alpha-alane (aluminum hydride), +2% biaxial strain in the (10-10) plane by r²SCAN -> strain energy 2.376 meV per atom, average in-plane stress (tensile positive) 2.392 GPa
Ti2AlN MAX phase, -3% biaxial strain in the (0001) plane by PET-MAD-S 1.6 (machine-learned potential) -> strain energy 20.17 meV per atom, average in-plane stress (tensile positive) -8.895 GPa